Task: estimate the r²SCAN+rVV10 with HSE06 band edges result for P4/mmm NbRu(101) on P63/mmc MoTe2(0001) (remark: this method failed a lab check: a barrier's change between two metals on one substrate).
Answer: electron barrier 0.37 eV and hole barrier 0.83 eV

Q: What does PBEsol give for BaPtO3 (P6322)?
A: The volume is 17 Å³/atom.